Simulation summary

We ran DFT-PBE on Ta2Nb3C3Te4 (P3m1, trigonal) and found that its unit-cell volume is 240.7 Å³ and its number of atoms in the cell is 12.
We ran DFT-PBEsol on Nb5W2 (I4/mmm) and found that its unit cell volume is 236.2 Å³ and its number of formula units Z is 2.
We ran PET-OMAD-S (machine-learned potential) on Ba2LaBiO6 (barium lanthanum bismuth oxide) (R-3, rhombohedral) and found that its unit cell volume (hexagonal axes, 30 atoms) is 510.0 Å³ and its volume per atom is 17.00 Å³.
When ZrTaSi2 (P21/m) is calculated with r²SCAN+SOC, the unit cell volume is 130.1 Å³ and the number of formula units Z is 2.
When SeCl4 (C2/c, monoclinic) is calculated with r²SCANh, the unit cell volume is 2317 Å³ and the number of atoms in the cell is 80.
We ran MACE-MPA-0 (machine-learned potential) on CoMg4O5 (cobalt magnesium oxide) (Immm, orthorhombic) and found that its volume of the conventional unit cell is 196.1 Å³ and its number of atoms in the cell is 20.
When CoRh2O4 (cobalt rhodium oxide) (Fd-3m, cubic) is calculated with r²SCAN+U, the unit cell volume is 620.5 Å³, the number of formula units Z is 8 and the volume per atom is 11.08 Å³.
When AcMo6Se8 (actinium molybdenum selenide) (R-3, rhombohedral) is calculated with DFT-r2SCAN, the unit cell volume (hexagonal axes, Z = 3) is 982.3 Å³.
When BeAg2SnTe3Se (P1, triclinic) is calculated with PBE0, the cell volume (8 atoms) is 229.5 Å³ and the volume per atom is 28.68 Å³.
We ran PET-OMat-S (machine-learned potential) on CoFe2 intermetallic (Cmmm, orthorhombic) and found that its conventional cell volume (12 atoms) is 138.0 Å³ and its volume per atom is 11.50 Å³.
We ran DFT-PBEsol on LaPdGaSi (lanthanum palladium gallium silicide) (Cmcm, orthorhombic) and found that its unit cell volume (16 atoms) is 320.6 Å³.
We ran DFT-PBEsol on PtAgCu2 intermetallic (Pmm2, orthorhombic) and found that its volume of the conventional unit cell is 109.9 Å³ and its number of atoms in the cell is 8.
When Al2AgAuO4 (aluminum silver gold oxide) (P-6m2, hexagonal) is calculated with DFT-PBEsol, the cell volume is 88.10 Å³ and the number of formula units Z is 1.
When La5ScAs6 (lanthanum scandium arsenide) (C2/m, monoclinic) is calculated with DFT-r2SCAN, the volume of the conventional unit cell is 678.0 Å³ and the number of atoms in the cell is 24.
We ran DFT (LDA) on SeOF2 (P21/m, monoclinic) and found that its unit cell volume is 113.6 Å³ and its number of formula units Z is 2.
When Zr4CdAg (P4/mmm) is calculated with DFT-PBEsol, the unit cell volume is 125.4 Å³, the number of formula units Z is 1 and the volume per atom is 20.90 Å³.